First-principles data

tetragonal Zn-Ni-In compound ZnNi₂In [P4/mmm] by DFT (r2SCAN) → unit cell volume (4 atoms) 53.63 Å³
orthorhombic Cr-Co-Ni-Pt compound Cr₂Co₂NiPt₃ [Fmmm] by DFT (PBEsol) (remark: doubtful) → volume of the unit cell (Z = 4) 404.8 Å³, volume per atom 12.65 Å³
trigonal yttrium titanium nitride (YTi₂N₃) [P-3m1] by r2SCAN+SOC → unit cell volume (Z = 1) 65.57 Å³
tetragonal barium titanium tantalum oxide (Ba₂TiTaO₆) [P4/mmm] by DFT-LDA → unit-cell volume (10 atoms) 127.9 Å³, volume per atom 12.79 Å³